{"compound": "Co2RuIr9", "space_group": "P4/mmm", "method": "r2SCAN meta-GGA", "unit cell volume [Å³]": 164.5, "number of formula units Z": 1}
{"compound": "stannite Cu2HgSnSe4", "method": "HSE06 hybrid DFT", "volume of the conventional unit cell [Å³]": 398.7, "number of formula units Z": 2}
{"compound": "orthorhombic SnSiO4", "space_group": "No. 65", "method": "GGA-PBE", "unit cell volume [Å³]": 122.6, "number of formula units Z": 2}
{"compound": "rhombohedral Zn2Cd2SeTe3", "space_group": "No. 160", "method": "r²SCAN+D4", "unit cell volume (hexagonal axes) [Å³]": 717.9, "number of atoms in the cell": 24}
{"compound": "trigonal Na3Mn2VO8", "space_group": "No. 164", "method": "PBE+U", "unit cell volume (14 atoms) [Å³]": 179.2}
{"compound": "Nb2Mn3Pd", "space_group": "P63/mmc", "method": "PET-OMat-S (machine-learned potential)", "unit cell volume [Å³]": 167.2, "number of formula units Z": 2}
{"compound": "orthorhombic Mn3NbO8", "space_group": "No. 71", "method": "HSE06 hybrid DFT", "volume of the conventional unit cell (24 atoms) [Å³]": 242.2, "volume per atom [Å³]": 10.09}
{"compound": "tetragonal tribarium silicate", "space_group": "No. 140", "method": "r2SCAN meta-GGA", "volume of the conventional unit cell [Å³]": 600.5, "number of atoms in the cell": 36}
{"compound": "FeCo3Ni3", "space_group": "R3m", "method": "GGA-PBEsol", "volume of the unit cell (hexagonal axes) [Å³]": 220.5, "number of atoms in the cell": 21}
{"compound": "triclinic Sb2SnSe5", "space_group": "No. 1", "method": "PET-OMAD-S+D3(BJ) (machine-learned potential)", "cell volume (Z = 1) [Å³]": 226.0}
{"compound": "trigonal TaWS3Se", "space_group": "No. 156", "method": "PBE+D3(BJ)", "cell volume V (Z = 1) [Å³]": 112.3, "volume per atom [Å³]": 18.72}
{"compound": "orthorhombic CoNiGeSi", "space_group": "No. 26", "method": "MACE-MPA-0 (machine-learned potential)", "unit cell volume (8 atoms) [Å³]": 101.3}
{"compound": "trigonal Hf2TiSiC4", "space_group": "No. 156", "method": "r2SCAN meta-GGA", "cell volume V [Å³]": 110.5, "number of formula units Z": 1}
{"compound": "Ba2ZnF6", "space_group": "I4/mmm", "method": "r²SCAN+rVV10", "cell volume (Z = 2) [Å³]": 265.9}
{"compound": "wurtzite zinc telluride", "method": "HSE06+D3", "unit cell volume (Z = 2) [Å³]": 110.4, "volume per atom [Å³]": 27.59}
{"compound": "cubic MgHf3N4", "space_group": "No. 221", "method": "mBEEF", "volume of the unit cell [Å³]": 88.11, "number of formula units Z": 1, "volume per atom [Å³]": 11.01}
{"compound": "tetragonal LiMnN", "space_group": "No. 123", "method": "r2SCAN meta-GGA", "conventional cell volume (3 atoms) [Å³]": 33.33, "volume per atom [Å³]": 11.11}
{"compound": "hexagonal TbIr3B2", "space_group": "No. 191", "method": "r2SCAN meta-GGA", "cell volume (Z = 1) [Å³]": 80.22}
{"compound": "trigonal copper aluminum oxide", "space_group": "No. 156", "method": "MACE-MPA-0 (machine-learned potential)", "unit-cell volume (4 atoms) [Å³]": 46.74, "volume per atom [Å³]": 11.69}
{"compound": "monoclinic ScTa3N6", "space_group": "No. 14", "method": "r2SCAN meta-GGA", "cell volume (Z = 4) [Å³]": 406.0}
{"compound": "WMoIrO9", "space_group": "P4mm", "method": "PET-OMAD-S (machine-learned potential)", "cell volume (12 atoms) [Å³]": 162.3}
{"compound": "Au3Ag7", "space_group": "C2/m", "method": "GGA-PBEsol", "volume of the unit cell (Z = 2) [Å³]": 334.6}
{"compound": "tetragonal Ca2MgPbGe2", "space_group": "No. 82", "method": "GGA-PBE", "cell volume V (Z = 4) [Å³]": 694.7, "volume per atom [Å³]": 28.94}
{"compound": "trigonal BeWSiO6", "space_group": "No. 149", "method": "r2SCAN meta-GGA", "unit cell volume [Å³]": 76.41, "number of formula units Z": 1}
{"compound": "CaSn(BO3)2", "space_group": "R-3", "method": "GGA-PBE", "cell volume V (hexagonal axes, 30 atoms) [Å³]": 341.7}
{"compound": "InGa2As3", "space_group": "C2221", "method": "GGA-PBEsol", "conventional cell volume [Å³]": 585.0, "number of atoms in the cell": 24}
{"compound": "tetragonal Ti2PdNi3Al2", "space_group": "No. 115", "method": "DFT-LDA", "unit cell volume (8 atoms) [Å³]": 101.3}
{"compound": "orthorhombic In3Ga2AsSb4", "space_group": "No. 44", "method": "GGA-PBEsol", "volume of the unit cell [Å³]": 617.0, "number of formula units Z": 2}
{"compound": "cubic Rb2LiSb", "space_group": "No. 216", "method": "r2SCAN meta-GGA", "cell volume V (16 atoms) [Å³]": 548.4}
{"compound": "RuCu2", "space_group": "I4/mmm", "method": "r2SCAN meta-GGA", "unit cell volume (6 atoms) [Å³]": 73.70}
{"compound": "cubic DyCu4Ag", "space_group": "No. 216", "method": "r2SCAN meta-GGA", "unit cell volume (24 atoms) [Å³]": 353.0}
{"compound": "Ac2NiCrO6", "space_group": "I4/m", "method": "r²SCAN+U", "volume of the conventional unit cell [Å³]": 245.2, "number of atoms in the cell": 20}